Computed values

- RhZn2 (No. 63): r2SCAN spectral reflectance R(λ) at 450 nm 51 %, spectral reflectance R(λ) at 550 nm 54 %, spectral reflectance R(λ) at 633 nm 57 %, spectral reflectance R(λ) at 650 nm 58 %
- Ti2NbC (R-3m): r2SCAN ε1 at 633 nm 1.3, imaginary relative permittivity (2nk) at 633 nm 17
- PbHfGeO5 (No. 15): r2SCAN EFG tensor eigenvalue Vzz for Ge 2.31 ×10²¹ V/m², EFG asymmetry (Ge) 0.12, modulus of the germanium nuclear quadrupole coupling e²Qq/h 10.9 MHz, highest-frequency Ge NQR line 1.82 MHz
- Cs2Al2As2O7(110) surface (No. 44), terminated by a half-occupied layer of CsO2, with As beneath, from the bulk band edges: HSE06 surface electron affinity χ 1.35 eV
- olivine-type MgAl2S4, at 300 K: r2SCAN median mean free path of heat-carrying phonons 33 nm, thermal-conductivity-weighted median phonon group velocity 3.6 km s⁻¹, median heat-carrier lifetime 7.9 ps
- Fr2CeAgI6 (No. 225): r2SCAN+U EFG tensor eigenvalue Vzz for Fr 0.00 ×10²¹ V/m², EFG tensor eigenvalue Vzz for Ag 0.00 ×10²¹ V/m², EFG tensor eigenvalue Vzz for Ce 0.00 ×10²¹ V/m², EFG tensor eigenvalue Vzz for I 18.6 ×10²¹ V/m², EFG asymmetry (I) 0.00, modulus of the iodine nuclear quadrupole coupling e²Qq/h 309 MHz
- La9Co2Pb3 (P-3m1): r2SCAN B0 40 GPa
- AgTeO4 (No. 66): r2SCAN shear modulus of elasticity 27.6 GPa, elastic modulus (E) 74.6 GPa, Poisson ratio 0.35, ρ 5.70 g cm⁻³, bulk modulus (K) 73.4 GPa, universal elastic anisotropy index 3.9
- KAg(NO3)2 (No. 14): r2SCAN shifted to the HSE06 gap refractive index at 589 nm at 30° to the c axis 1.55, refractive index nb at 589 nm 1.78, refractive index at 589 nm in a direction 37° from the a axis 1.79
- YW2Si2C (No. 123): r2SCAN EFG tensor eigenvalue Vzz for Y -7.23 ×10²¹ V/m², EFG asymmetry (Y) 0.00, EFG tensor eigenvalue Vzz for W 44.6 ×10²¹ V/m², EFG asymmetry (W) 0.60, EFG tensor eigenvalue Vzz for Si 0.21 ×10²¹ V/m², EFG asymmetry (Si) 0.00
- Sc3Co8In (No. 156): r2SCAN logarithmic derivative of the magnetic moment with respect to volume 0.98, bulk modulus (K) 134 GPa
- KGdTe2 (R-3m): r2SCAN+rVV10 and PBEsol ε∞ 7.17, ionic dielectric constant 5.81, refractive index (RI) 2.68, birefringence Δn 0.557, normal-incidence reflectivity from ε∞ 0.208, electronic contribution to the polarizability 22.8 Å³ per formula unit
- CsGaPu2Cl8 (No. 10): r2SCAN+rVV10 shortest Pu–Cl distance 2.84 Å, shortest Ga–Cl distance 3.17 Å, shortest Cs–Cl distance 3.29 Å
- Sc2AgAl8 (No. 123): r2SCAN imaginary part of the dielectric constant due to interband transitions at 3 eV 21, imaginary part of the dielectric constant due to interband transitions at 5 eV 7.8
- Eu3Bi2S4F4 (I4/mmm), (001) surface, ending in BiS over S: r2SCAN+rVV10 vertical relaxation of surface bismuth (negative towards the centre of the slab) -0.08 Å, vertical relaxation of surface sulfur (negative towards the centre of the slab) -0.13 Å
- Sr2LaSbO6 (No. 14): r2SCAN shifted to the HSE06 gap threshold energy for direct absorption of 1 per micrometer 6.03 eV, theoretical energy difference ΔE (absorption onset minus band gap) 0.51 eV, threshold energy for direct absorption of 10 per micrometer 6.41 eV, direct optical absorption coefficient α at λ = 589 nm 0.00 per μm, ideal solar cell efficiency for a 0.5 μm thick absorber with direct absorption only 0.0 %
- Cs3K3Br2ClI3 (No. 8): r2SCAN average bond length from Br to its 6 closest atoms 3.507 Å, average bond length from Cl to its 6 closest atoms 3.420 Å
- Nb3B4 (No. 71), at 300 K: r2SCAN (remark: metallic, and in good metals electrons carry most of the heat; the lattice part leaves out scattering by electrons, so may be too high) carrier thermal conductivity at room temperature according to the Wiedemann–Franz law 74 W m⁻¹ K⁻¹, lattice thermal conductivity along the a axis 100 W m⁻¹ K⁻¹, LTC along the b-axis 98 W m⁻¹ K⁻¹, κL along c 62 W m⁻¹ K⁻¹; vs experimental value: thermal conductivity 20.5 W/(m K) (300 K)
- FeCo2Si/6H-SiC(0001) Schottky contact: r2SCAN with HSE06 band edges (remark: this method failed its lab check) n-type Schottky barrier 0.80 eV, p-type Schottky barrier 2.11 eV
- VCoRuRh (Pmmm): r2SCAN imaginary part of the dielectric constant due to interband transitions at 3 eV 26, imaginary part of the dielectric constant due to interband transitions at 5 eV 7.8
- amorphous CaO on top of GaAs: dielectric-dependent PBE0 (remark: a learned potential made the glass; this method failed its lab check) theoretical gate dielectric bandgap 4.768 eV
- AgCuHgSnTe4 (No. 82), at 2 GPa: r2SCAN volume change -3.930 %
- Immm CsO(010) with a Pnma GaO2H(100) overlayer: r2SCAN+rVV10 work of separation (WoS) 0.36 J/m², shortest distance across the interface 2.97 Å, interfacial dipole 1.23 eV
- Cs4UBr7 (No. 12): HSE06 theoretical smallest valence-to-conduction band separation at the same k-point 2.81 eV
- Ba2GaO3F (No. 129): r2SCAN EFG tensor eigenvalue Vzz for Ga 1.12 ×10²¹ V/m², EFG asymmetry (Ga) 0.00, modulus of the gallium nuclear quadrupole coupling e²Qq/h 4.62 MHz, highest-frequency Ga NQR line 2.31 MHz, EFG tensor eigenvalue Vzz for F -0.41 ×10²¹ V/m², EFG asymmetry (F) 0.00
- Y2Cu3AuGa4 (No. 115): r2SCAN ρλ along the worst axis 13.3 ×10⁻¹⁶ Ω m²
- Ag3TaTe2Se2 (No. 35): r2SCAN+rVV10 C44 7.4 GPa, C55 5.8 GPa, C66 16.5 GPa
- BiAuO2 (No. 194): r2SCAN shifted to the HSE06 gap + spin-orbit coupling theoretical energy difference ΔE (absorption onset minus band gap) 1.22 eV, threshold energy for direct absorption of 10 per micrometer 2.86 eV, direct optical absorption coefficient α at λ = 589 nm 0.00 per μm, ideal solar cell efficiency for a 0.5 μm thick absorber with direct absorption only 6.4 %
- Ba2HfZrN4 (P4mm): r2SCAN electron effective mass for density of states calculations 1.0 m0, effective conduction band density of states (300 K) 2.6e+19 cm⁻³, E_CB2 − E_CB1 0.23 eV, effective mass (holes) 0.67 m0, density of states effective mass of holes 2.0 m0, VB effective density of states at room temperature 7.3e+19 cm⁻³
- SrHf(BO3)2 (No. 148), electron carriers: r2SCAN + spin-orbit coupling max. power factor/τ (T = 300 K) 17 ×10¹⁰ W/(m K² s), max. power factor/τ (T = 600 K) 28 ×10¹⁰ W/(m K² s), max. power factor/τ (T = 900 K) 27 ×10¹⁰ W/(m K² s)
- K2NaNiF6(110) surface (No. 139), NaNiF4-terminated, with F beneath and, on the other side, F-terminated, with 2 K beneath: r2SCAN+U surface energy averaged over both terminations 0.45 J/m², isotropic part of the mean tensile surface stress 0.6 N/m
- ordered Cd0.8Zn0.2S (No. 160): r2SCAN C11 91.1 GPa, C12 47.9 GPa, C13 44.8 GPa, C33 107 GPa, C44 15.9 GPa, C14 -7.8 GPa